Calculated properties

- monoclinic Br2ICl in C2/m: r2SCAN+D3(BJ) (remark: doubtful: it relaxed to a cell whose proportions differ from the given one's by over 8%) cell volume V (16 atoms) 527.7 Å³, volume per atom 32.98 Å³
- B3 magnesium oxide: DFT-r2SCAN cell volume V 95.04 Å³, number of atoms in the cell 8, volume per atom 11.88 Å³
- monoclinic Mg2Ir2Ga3 in C2/m: PET-OMat-S (machine-learned potential) cell volume V 243.4 Å³, number of atoms in the cell 14
- tetragonal Ag2FeGeTe4 in I-42m: DFT-PBEsol (remark: not the ground state) cell volume V 379.0 Å³, number of formula units Z 2
- gray arsenic in R-3m: PBE+D3(BJ) cell volume V (hexagonal axes, 6 atoms) 126.0 Å³
- V5W3Pd4 in Imm2: DFT-PBEsol cell volume V 342.2 Å³, number of formula units Z 2
- rhombohedral ScZrNi2Pb2 in R3m: DFT-r2SCAN cell volume V (hexagonal axes, 18 atoms) 359.3 Å³
- monoclinic LiVO3 (lithium metavanadate) in Cm: DFT-PBEsol cell volume V (Z = 2) 152.6 Å³